{"compound": "Al1 Ba1 Bi2 Li1", "space_group": "I-4m2", "method": "HSE06", "calculated smallest direct gap [eV]": 0.30, "bandgap calculated with spin–orbit coupling (SOC) [eV]": 0.00}